DFT results

Formula & Symmetry & Theory & Volume [Å³ per atom] \\
\hline
AlB₂N₃ & I4̄m2 & PET-MAD-S 1.6 (machine-learned potential) & 7.3 \\
Fr₂PoI₄Br₂ & I4/mmm & r²SCAN & 46.1 \\
TiZr₂Se₂S₄ & P3̄m1 & r2SCAN+rVV10 & 22.6 \\
Ti₄N₅ & C2/m & PBE & 10.4 \\